compound & space group & case & functional & calculated Kohn–Sham gap in the local-density approximation (LDA) [eV] \\
\hline
LiGa2 & P6_3/mmc & compare: mixture & DFT (LDA) & 0.00 \\